First-principles data

r2SCAN+rVV10 gives monoclinic Sn2Se3S (space group Pm, No. 6) a volume of 26 Å³/atom. PBEsol+U gives monoclinic AgSb2O6 (space group C2/m, No. 12) a static dielectric constant of 16. r2SCAN meta-GGA predicts that hexagonal PtZn2Ga (space group P63/mmc, No. 194) has a formation energy of -0.5 eV/atom. r2SCAN meta-GGA predicts that tetragonal LaCoGe3 (space group I4mm, No. 107) has a lowest optical phonon at the zone centre (negative if imaginary) of 106.8 cm⁻¹. r2SCAN+rVV10 predicts that monoclinic Rb2CeI4Br2 (space group C2/m, No. 12) has a field gradient Vzz (I) of 11.9 ×10²¹ V/m², a field gradient's asymmetry (I) of 0.53, a quadrupole coupling size (I) of 198 MHz, a highest NQR line (I) of 56.6 MHz, a field gradient Vzz (Br) of 7.09 ×10²¹ V/m² and a field gradient's asymmetry (Br) of 0.73. r2SCAN meta-GGA predicts that Ba2IrCu (space group Amm2) has a states at the Fermi level per eV per atom of its element (Ba 5d) of 0.19, a states at the Fermi level per eV per atom of its element (Ir 5d) of 0.28 and a states at the Fermi level per eV per atom of its element (Cu 3d) of 0.099. r2SCAN meta-GGA gives tetragonal Rb2K2Na4SeS3 (space group I4mm, No. 107) (remark: doubtful) a hole mass (harmonic mean over directions) of 1.484 m_e. HSE06 hybrid DFT gives monoclinic K3TlFe2Cl9 (space group Cm, No. 8) a sizes of the largest moments within atomic spheres (Fe) of 4.07 μB and a sizes of the largest moments within atomic spheres (Cl) of 0.11 μB. r2SCAN+rVV10 with HSE06 band edges predicts that Te on Hg's site in HgZnTe2 (space group P-4m2) has a zero phonon line (electron capture at charge +1) of 0.71 eV, a relaxation energy (electron capture at charge +1) of 0.40 eV, a mean phonon energy (electron capture at charge +1) of 13 meV and a classical barrier to nonradiative capture (electron capture at charge +1) of 0.06 eV. r2SCAN meta-GGA predicts that La4PdAg (space group P4/mcc) (remark: metallic, and in good metals electrons carry most of the heat) has a bulk over shear modulus of 3.91, a longitudinal sound speed of 2.88 km/s, a transverse sound speed of 1.26 km/s, a mean sound speed of 1.42 km/s, a Debye temperature of 135 K and a minimum lattice thermal conductivity of 0.31 W/(m K). r2SCAN shifted to the HSE06 gap predicts that tetragonal Ca2CuO2F2 (space group I4/mmm, No. 139) has a refractive index at 589 nm (across c) of 2.32 and a refractive index at 589 nm (along c) of 1.67. r2SCAN meta-GGA predicts that cubic CaYZnAl (space group F-43m, No. 216) has a shear modulus of 35.8 GPa, a Young's modulus of 87.3 GPa, a Poisson ratio of 0.22, a density of 3.83 g/cm³, a hydrostatic bulk modulus of 51.7 GPa and a universal anisotropy index of 0.96. r2SCAN meta-GGA gives Ca3Ag4Si4 (space group Immm) an absorption of a small sphere in water (400 to 700 nm) of 24 μm²/μm³ and an absorption of a small sphere in water (700 to 1350 nm) of 11 μm²/μm³. r2SCAN with HSE06 band edges predicts that O vacancy in Bi2P4O13 (space group C2/c) (site 8f at 0.11 0.49 0.39) has a unpaired electrons (charge +2) of 0.00, a unpaired electrons (charge 0) of 0.00, a unpaired electrons (charge -1) of 1 and a unpaired electrons (charge -2) of 0.00. rev-vdW-DF2 gives a (111)-oriented cubic PdTl2Cl6 surface (space group Fm-3m, No. 225) (11.2 Å film) (remark: doubtful: it includes the strain energy of another functional's geometry) a surface energy of 0.2 J/m2. r2SCAN meta-GGA gives a (001)-oriented orthorhombic SrAcRh surface (space group Pmmn, No. 59) a surface energy of 0.2 J/m2. r2SCAN+U predicts that rhombohedral Rb2Cu3NiF12 (space group R-3m, No. 166) has a formation energy of -2.2 eV/atom. r2SCAN+rVV10 gives cubic SbBr4 (space group Fd-3m, No. 227) a volume of 34 Å³/atom. r2SCAN+rVV10 gives orthorhombic K2Ag2HfS4 (space group C222, No. 21) a hole mass (along a) of 0.58 m_e, a hole mass (along c) of 0.64 m_e and a hole mass (along b) of 39 m_e. r2SCAN meta-GGA predicts that rhombohedral BBO (space group R3c, No. 161) has a static dielectric constant of 8. When it is measured, the static permittivity is 8.1 (β, single crystal, along c, unclamped (constant stress)). r2SCAN meta-GGA gives hexagonal Zr3Rh2AuAl3 (space group P-62m, No. 189) a mean interband ε2 from 800 to 2500 nm of 29. HSE06 hybrid DFT gives hexagonal BeZn2STe2 (space group P63mc, No. 186) (+3% biaxial strain in the (11-20) plane) a lowest optical phonon at the zone centre (negative if imaginary) of 31.09 cm⁻¹. DFT (PBEsol) predicts that a neutral Hf vacancy defect (next to 6 N) in trigonal Hf3AlCN (space group P-3m1, No. 164) (48-atom cell, from the pure elements) has a formation energy of 2.8 eV. r2SCAN+rVV10 predicts that monoclinic HfO2(10-1) on top of orthorhombic BeSiN2(010) has a work of separation of 2.34 J/m², a shortest distance across of 1.58 Å and an interface dipole of -1.49 eV. r2SCAN meta-GGA predicts that tetragonal Zn3BeO4 (space group I-42m, No. 121) has a volume of 10 Å³/atom. r2SCAN + spin-orbit coupling gives mobile electrons in rhombohedral MgGa2SnO6 (space group R3, No. 146) a highest power factor over relaxation time (300 K) of 2.1 ×10¹⁰ W/(m K² s), a highest power factor over relaxation time (600 K) of 5.9 ×10¹⁰ W/(m K² s) and a highest power factor over relaxation time (900 K) of 11 ×10¹⁰ W/(m K² s). HSE03 predicts that the (110) surface of MgScZr2 (space group P4mm) (6.7 Å film) has a density of states within about 0.2 eV of the Fermi level of 1.126 states/eV per atom. LDA (VWN) predicts that rhombohedral Sb4Te3 (space group R-3m, No. 166) (-4.5% uniaxial strain along [11-20]) has a computed band gap of 0.0 eV. r2SCAN meta-GGA gives a neutral S vacancy defect in shandite-type Ni3Sn2S2 (space group R-3m, No. 166) (S-rich) a formation energy of 2.3 eV. r2SCAN meta-GGA gives tetragonal Hf2ZrNbN (space group P4/mmm, No. 123) a volume of 18 Å³/atom. r2SCAN meta-GGA predicts that monoclinic Ta4V2C3S3 (space group C2/c, No. 15) has a states at Fermi level with spin-orbit coupling of 0.38 per eV per atom and a cohesive energy with spin-orbit coupling of 6.76 eV/atom. r2SCAN meta-GGA predicts that BaSrAl4S4Se4 (space group C222) has a lowest optical phonon at the zone centre (negative if imaginary) of 39.87 cm⁻¹, a mean electronic relative permittivity of 4.441 and a long-wavelength refractive index (mean over directions) of 2.107.